First-principles data

[r²SCAN+rVV10 with HSE06 band edges] R3̄m NaYS₂(101̄4)/Fd3̄m Si(100) heterostructure, coincidence cell 3: VBM of NaYS₂ relative to Si = -2.17 eV, CBM of NaYS₂ relative to Si = -0.109 eV
[r²SCAN+rVV10] TlTmSe2 [R-3m]: √⟨u_c²⟩ of Tl at 298 K = 0.150 Å, root-mean-square displacement of thallium perpendicular to the c axis at 298 K = 0.147 Å, √⟨u_c²⟩ of Tm at 298 K = 0.101 Å, root-mean-square displacement of thulium perpendicular to the c axis at 298 K = 0.087 Å, √⟨u_c²⟩ of Se at 298 K = 0.097 Å, root-mean-square displacement of selenium perpendicular to the c axis at 298 K = 0.094 Å
[r²SCAN+rVV10] C7H12Li2O11S [P-1], (1-10) surface, ending in O over H, from the bulk band edges: conduction band minimum below the vacuum level = 3.07 eV
[r²SCAN with HSE06 band edges] chalcopyrite CuBSe₂, selenium-site vacancy, growth conditions giving the lowest defect formation energy (remark: further charges may be stable): ΔEf(q = +2) with the Fermi energy at the VBM = 2.07 eV, ΔEf(q = +1) with the Fermi energy at the VBM = 2.94 eV, ΔEf(q = 0) with the Fermi energy at the VBM = 2.13 eV, ΔEf(q = -1) with the Fermi energy at the VBM = 3.18 eV
[r2SCAN] Mg0.65Zn0.35WO4 [P2/c], random alloy: average Mg–O nearest-neighbor distance = 2.09 Å, average Zn–O nearest-neighbor distance = 2.11 Å
[r²SCAN+rVV10] Li₂AgScBr₆ [R3, rhombohedral]: energy separation between the two highest valence bands = 0.00 eV
[r²SCAN+rVV10 with HSE06 band edges] MgHg₂Te₃ [Cc, monoclinic], mercury-site vacancy, Wyck. 4a, frac. coords. 0.0 0.42 1.0, most defect-favoring growth limit (remark: further charges may be stable): E_form (EF at midgap) = 1.24 eV
[r²SCAN+rVV10] Rb8AuI4Cl3 [R-3m]: electric field gradient (EFG) Vzz at chlorine nuclei = -0.80 ×10²¹ V/m², Cl-site field-gradient asymmetry parameter = 0.41, absolute value of the nuclear quadrupole coupling constant of chlorine = 1.58 MHz, maximum chlorine nuclear quadrupole resonance (NQR) frequency = 0.813 MHz